DFT results

MoNb (P4/nmm, No. 129) / r²SCAN / worst-axis resistivity scaling figure of merit ρ0 × λ 7.10 ×10⁻¹⁶ Ω m²
CaPd2Ga2 (P4/nmm) / r²SCAN / worst-axis resistivity scaling figure of merit ρ0 × λ 21.0 ×10⁻¹⁶ Ω m²